formula; symmetry; functional; result
CdI2-type ZrTe₂; -; rVV10; unit-cell volume (Z = 1) 93.99 Å³
AlTe; R-3m; PET-OMat-S+D3(BJ) (machine-learned potential); unit cell volume (hexagonal axes, Z = 6) 366.4 Å³
cubic perovskite BaTiO₃; -; revPBE; "unit cell volume 66.20 Å³; number of formula units Z 1; volume per atom 13.24 Å³"
Pb₂SeTe; R-3m; PBE; "cell volume (hexagonal axes) 391.2 Å³; number of formula units Z 3"
beta-Nb₂C; -; PET-OMAD-S (machine-learned potential); cell volume (Z = 3) 124.0 Å³
BeAlAsTe; R3m; r2SCAN; "unit-cell volume (hexagonal axes, Z = 3) 274.2 Å³; volume per atom 22.85 Å³"
La₅P₂S₃; I4/mmm; r2SCAN; "conventional cell volume 529.4 Å³; number of formula units Z 2; volume per atom 26.47 Å³"
3R-NbS₂; -; r²SCAN+D3(BJ); "volume of the unit cell (hexagonal axes, Z = 3) 174.9 Å³; volume per atom 19.43 Å³"
Ba₃W₂O₉; R-3c; r2SCAN; "volume of the unit cell (hexagonal axes) 1252 Å³; number of atoms in the cell 84"
SiSbAsO₇; P6₃; PBE; volume of the conventional unit cell (Z = 2) 287.7 Å³
Ti₃Rh₆Fe₂Ni; C2/m; PET-OMat-S (machine-learned potential); "unit cell volume 328.4 Å³; number of formula units Z 2"
TbGa; Cmcm; PBE; "conventional cell volume 195.1 Å³; number of atoms in the cell 8; volume per atom 24.39 Å³"
Au2Cu2Sn; I4mm; r2SCAN; "volume of the conventional unit cell (10 atoms) 164.4 Å³; volume per atom 16.44 Å³"
K₄Na₄SOSe₂; I4mm; PBEsol; "unit cell volume 605.0 Å³; number of atoms in the cell 24"
TlSc₃N₂; P6₃/mmc; r2SCAN; "volume of the unit cell 182.6 Å³; number of atoms in the cell 12; volume per atom 15.22 Å³"
InNbO4; P2/c; r²SCANh; conventional cell volume (Z = 2) 143.8 Å³